Computed values

crystal & space group & theory & remark & Curie–Weiss θ [K] \\
\hline
Gd₃O₇Os & No. 38 & r2SCAN & - & -43 \\
CsYVBr6 & P312 & r2SCAN+U+rVV10 & - & 1.4 \\
CoNa₃O₈Tl₃ & No. 166 & r2SCAN & - & 5.1 \\
KPbMnCl6 & C2/c & r2SCAN+U+rVV10 & - & 2.0 \\
Cu₄KO₁₂P₃ & No. 2 & r2SCAN+U & - & -21 \\
NbTi₂Zr & No. 123 & r2SCAN & The state that began with all its spins parallel has lost its moments, and lies 68 meV per spin above this order in r2SCAN, which is far less than parallel spins do in the model. So its spins don't follow the model, and none of these values can be relied on & -372 \\
FeGdO₃Rb & No. 11 & r2SCAN & - & -176 \\
Cl₆InKV & No. 163 & r2SCAN+U+rVV10 & - & -21 \\